Calculated properties

compound, symmetry, method, result
Ca2Sc2Sb2P, #139, PBEsol, volume of the conventional unit cell 370.4 Å³; number of formula units Z 2; volume per atom 26.45 Å³
Cs3Na3H4F2, #38, vdW-DF2, conventional cell volume 579.3 Å³; number of formula units Z 2
ScGa3O5, #12, HSE06, cell volume (Z = 4) 482.0 Å³
La3Pt3InSn2, #38, r2SCAN, conventional cell volume (Z = 2) 429.9 Å³
NbPt, #38, r2SCAN, cell volume V (Z = 6) 199.1 Å³; volume per atom 16.59 Å³
WO3, #191, r²SCAN+rVV10, unit cell volume (Z = 1) 42.21 Å³
YScN2, #166, PBEsol, unit cell volume (hexagonal axes) 152.7 Å³; number of atoms in the cell 12
TaNb3C4, #65, PET-OMat-S (machine-learned potential), conventional cell volume 182.1 Å³; number of formula units Z 2